Calculations on ordered Sc7Hf0.5Zr0.5 [Amm2, no. 38] with r2SCAN yield a density of states at the Fermi level of 0.86 per eV per atom. With r2SCAN, we obtain for a random alloy of La3Ni3RhGe4 [Immm] a mean atomic volume of 19.6 Å³/atom. Calculations on Ru6Ti5 [Immm, no. 71] (ε_biax = -2% in the (100) plane) with PBEsol yield a N(E) within ~0.4 eV of EF of 0.692 states/eV per atom, an elastic strain energy of 13.37 meV/atom and an average in-plane stress (tensile positive) of -7.092 GPa. With HSE06, we obtain for spinel ZnGa2O4 [Fd-3m] a calculated band gap of 4.33 eV. With r2SCAN, we obtain for a (110)-oriented Co2InTi surface [P4/mmm, no. 123] a surface energy γ of 1.79 J/m². With HSEsol, we obtain for ordered W0.375Mo0.625 [Fmmm, no. 69] a calculated band gap of 0.00 eV. With r2SCAN, we obtain for Ga4Ge2RhSr [P4/mmm, no. 123] a stiffness coefficient c11 of 118 GPa, a stiffness coefficient c12 of 54.6 GPa, a stiffness coefficient c13 of 64.8 GPa, a stiffness coefficient c33 of 114 GPa, a stiffness coefficient c44 of 15.6 GPa and a stiffness coefficient c66 of 33.1 GPa. Calculations on TiAs2O7 [P21/c] with r2SCAN yield a centroid of the Ti-projected phonon DOS of 312 cm-1, a centroid of the As-projected phonon DOS of 328 cm-1 and a centroid of the O-projected phonon DOS of 467 cm-1.